When a C15 YNi₂(111)/antifluorite Li₂O(111) junction is calculated with r2SCAN+rVV10, the shortest distance across is 2.25 Å and the interface dipole is 2.32 eV.